First-principles data

1. SeO2 (Pnma, no. 62): r2SCAN+rVV10 net magnetic moment 0.00 μB/formula unit
2. LiGa3As2Se2 (P-4m2): r2SCAN+rVV10 total magnetic moment 0.00 μB per formula unit
3. Na3Ga2(PO4)3 (Ia-3d, no. 230): r2SCAN total spin moment 0.00 μB per formula unit
4. Ba2SnRuO6 (C2/m, no. 12): revTPSS (remark: another spin order may be lower) net moment per formula unit 2.02 μB